HfTiN2Cl2 (space group Pmm2, #25) by PBE+D3(BJ) -> conventional cell volume 107.0 Å³, number of formula units Z 1
La2YSn (space group P4/mmm, #123) by r2SCAN+SOC -> cell volume V (Z = 1) 122.8 Å³
NaSr3SbO6 (space group R-3c) by r²SCAN -> volume of the unit cell (hexagonal axes, 66 atoms) 959.6 Å³
ZrMg2Ga (space group I4/mmm, #139) by GGA-PBEsol -> cell volume (Z = 2) 160.1 Å³
rutile SnO2 by LDA -> unit cell volume 70.34 Å³, number of atoms in the cell 6, volume per atom 11.72 Å³
Al2SSe2 (space group I41md, #109) by r²SCAN -> unit-cell volume 545.9 Å³, number of atoms in the cell 20
GeSeO (space group P31, #144) by r²SCAN -> unit cell volume 189.9 Å³, number of atoms in the cell 9
Ti4Pt4GeSi3 (space group I-42m, #121) by r²SCAN -> conventional cell volume (24 atoms) 408.1 Å³